Simulation summary

Within r²SCAN with HSE06 band edges, Al$_\text{Ti}$ in Ti$_{2}$O(PO$_{4}$)$_{2}$ [P$\bar{1}$] (2i site at (0.14, 0.38, 0.31)) (remark: further charges may be stable) is found to have a full width at half maximum of the emission band at 300 K for electron capture at charge 0 of 0.90 eV. Co on Cu's site in CaCu2S2 [P-3m1] was studied in r²SCAN with HSE06 band edges (remark: further charges may be stable), where its full width at half maximum of the emission band at 300 K for electron capture at charge +1 equals 0.26 eV. Within r²SCAN with HSE06 band edges, P vacancy in BeCdSi2P4 [I-4] is found to have an emission bandwidth at 300 K for hole capture by a center of charge -1 of 0.22 eV. Within r²SCAN with HSE06 band edges, Bi$_\text{Pb}$ in antiferroelectric PbZrO$_{3}$ (4h site at (0.19, 0.12, 0.5)) is found to have an emission bandwidth at 300 K for hole capture by a center of charge -3 of 0.53 eV.